DFT results

- Ir1 Pt1 Zn5 (space group P4/mmm, No. 123): DFT-r2SCAN real dielectric function ε_1(633 nm) -8.6, imaginary permittivity ε″ at 633 nm 19
- As3 Bi1 Pd4 (space group Imm2, No. 44): DFT-r2SCAN real dielectric function ε_1(633 nm) -6.0, imaginary permittivity ε″ at 633 nm 23
- Ta5 Ti1 W2 (space group I4/mmm, No. 139): DFT-r2SCAN real dielectric function ε_1(633 nm) -1.1, imaginary permittivity ε″ at 633 nm 14
- Ag2 In1 Mg8 (space group C2/m, No. 12): DFT-r2SCAN real dielectric function ε_1(633 nm) -27, imaginary permittivity ε″ at 633 nm 16
- Cu2 Ga1 Pt8 (space group C2/m, No. 12): DFT-r2SCAN real dielectric function ε_1(633 nm) -15, imaginary permittivity ε″ at 633 nm 30
- Ir3 Ni1 Sb4 Sr2 (space group P-4m2, No. 115): DFT-r2SCAN real dielectric function ε_1(633 nm) -2.9, imaginary permittivity ε″ at 633 nm 9.6
- Al4 Au2 Zr3 (space group C2/m, No. 12): DFT-r2SCAN real dielectric function ε_1(633 nm) 2.1, imaginary permittivity ε″ at 633 nm 20
- Pd4 Pt5 Zn2 (space group C2/m, No. 12): DFT-r2SCAN real dielectric function ε_1(633 nm) -14, imaginary permittivity ε″ at 633 nm 21
- Hg1 O2 Pt1 (space group R-3m, No. 166): DFT-r2SCAN real dielectric function ε_1(633 nm) -0.86, imaginary permittivity ε″ at 633 nm 7.0
- Ni3Sn-type LaAl3 (space group P63/mmc, No. 194): DFT-r2SCAN real dielectric function ε_1(633 nm) -3.7, imaginary permittivity ε″ at 633 nm 31
- Al5 Ni2 (space group P63/mmc, No. 194): DFT-r2SCAN real dielectric function ε_1(633 nm) 2.0, imaginary permittivity ε″ at 633 nm 32
- Ca1 Cu1 Si3 Y1 (space group Fmmm, No. 69): DFT-r2SCAN real dielectric function ε_1(633 nm) 11, imaginary permittivity ε″ at 633 nm 17